Computed values

monoclinic FeTi3As2 [P21/m, monoclinic], double counting: fixed, bands: r2scan, kelvin: 600 / r²SCAN+DMFT at 600 K with a fixed double counting / magnetic-ion character at the poorer band edge in DMFT, set to 0 if gapless or if a wide band determines the gap: 0.00 %
cubic Al4Cr [Im-3m, cubic], double counting: fixed, kelvin: 600 / PBEsol+DMFT at 600 K with a fixed double counting / magnetic-ion character at the poorer band edge in DMFT, set to 0 if gapless or if a wide band determines the gap: 0.00 %
trigonal Mo6V3Mg2N12 [P-31m, trigonal], j: 0.5, double counting: fixed, bands: r2scan, kelvin: 600 / r²SCAN+DMFT at 600 K with J = 0.5 eV and a fixed double counting / magnetic-ion character at the poorer band edge in DMFT, set to 0 if gapless or if a wide band determines the gap: 0.00 %
rhombohedral Al2Fe15Nd2 [R-3m, rhombohedral], double counting: fixed, bands: r2scan, kelvin: 300 / r²SCAN+DMFT at 300 K with a fixed double counting (remark: 4f levels left out) / magnetic-ion character at the poorer band edge in DMFT, set to 0 if gapless or if a wide band determines the gap: 0.00 %
NbCo2 [P4/mmm], double counting: fixed, bands: r2scan, kelvin: 600 / r²SCAN+DMFT at 600 K with a fixed double counting / magnetic-ion character at the poorer band edge in DMFT, set to 0 if gapless or if a wide band determines the gap: 0.00 %
tetragonal CoMn3Pr2Ge4 [P-4m2, tetragonal], double counting: fixed, bands: pbesol, kelvin: 600 / PBEsol+DMFT at 600 K with a fixed double counting (remark: 4f levels left out) / magnetic-ion character at the poorer band edge in DMFT, set to 0 if gapless or if a wide band determines the gap: 0.00 %
Ti7V6N12 [R-3], double counting: following, bands: pbesol, kelvin: 600 / PBEsol+DMFT at 600 K / magnetic-ion character at the poorer band edge in DMFT, set to 0 if gapless or if a wide band determines the gap: 0.00 %
Ni8Sn [I4/mmm], double counting: fixed, bands: pbesol, kelvin: 600 / PBEsol+DMFT at 600 K with a fixed double counting / magnetic-ion character at the poorer band edge in DMFT, set to 0 if gapless or if a wide band determines the gap: 0.00 %